Simulation summary

Y2Ge (P-62m) was studied in r²SCAN (remark: metallic, and in good metals electrons carry most of the heat), where its Pugh's ductility index (B/G) equals 1.57, its speed of longitudinal sound waves equals 4.86 km/s, its shear wave velocity equals 2.86 km/s, its average speed of sound equals 3.17 km/s, its Debye temperature TD equals 319 K and its minimum lattice thermal conductivity equals 0.67 W m⁻¹ K⁻¹.
Within r²SCAN, CaMgTi2O6 (R3, rhombohedral) is found to have a Pugh's ductility index (B/G) of 2.02, a speed of longitudinal sound waves of 8.29 km/s, a shear wave velocity of 4.52 km/s, an average speed of sound of 5.04 km/s, a Debye temperature TD of 674 K and a minimum lattice thermal conductivity of 1.9 W m⁻¹ K⁻¹.
Within r²SCAN, Zr2Ti3Al (P-62c, hexagonal) (remark: metallic, and in good metals electrons carry most of the heat) is found to have a Pugh's ductility index (B/G) of 1.95, a speed of longitudinal sound waves of 5.88 km/s, a shear wave velocity of 3.25 km/s, an average speed of sound of 3.62 km/s, a Debye temperature TD of 403 K and a minimum lattice thermal conductivity of 0.97 W m⁻¹ K⁻¹.
Y6CSe3S2 (C2/m, monoclinic) was studied in r²SCAN (remark: metallic, and in good metals electrons carry most of the heat), where its Pugh's ductility index (B/G) equals 1.54, its speed of longitudinal sound waves equals 5.60 km/s, its shear wave velocity equals 3.30 km/s, its average speed of sound equals 3.66 km/s, its Debye temperature TD equals 390 K and its minimum lattice thermal conductivity equals 0.87 W m⁻¹ K⁻¹.
Ti5Fe4Zn (P4/mmm, tetragonal) was studied in r²SCAN (remark: metallic, and in good metals electrons carry most of the heat), where its Pugh's ductility index (B/G) equals 1.70, its speed of longitudinal sound waves equals 6.38 km/s, its shear wave velocity equals 3.66 km/s, its average speed of sound equals 4.07 km/s, its Debye temperature TD equals 510 K and its minimum lattice thermal conductivity equals 1.4 W m⁻¹ K⁻¹.
Zr3Ni6Zn2 (Im-3m, cubic) was studied in r²SCAN (remark: metallic, and in good metals electrons carry most of the heat), where its Pugh's ductility index (B/G) equals 2.06, its speed of longitudinal sound waves equals 5.56 km/s, its shear wave velocity equals 3.02 km/s, its average speed of sound equals 3.37 km/s, its Debye temperature TD equals 415 K and its minimum lattice thermal conductivity equals 1.1 W m⁻¹ K⁻¹.
Within r²SCAN, Nb5Pd (Cmmm, orthorhombic) (remark: metallic, and in good metals electrons carry most of the heat) is found to have a Pugh's ductility index (B/G) of 3.01, a speed of longitudinal sound waves of 5.42 km/s, a shear wave velocity of 2.60 km/s, an average speed of sound of 2.93 km/s, a Debye temperature TD of 336 K and a minimum lattice thermal conductivity of 0.88 W m⁻¹ K⁻¹.
Pt9In2Sn (P4/mmm, tetragonal) was studied in r²SCAN (remark: metallic, and in good metals electrons carry most of the heat), where its Pugh's ductility index (B/G) equals 3.10, its speed of longitudinal sound waves equals 4.19 km/s, its shear wave velocity equals 1.99 km/s, its average speed of sound equals 2.24 km/s, its Debye temperature TD equals 263 K and its minimum lattice thermal conductivity equals 0.71 W m⁻¹ K⁻¹.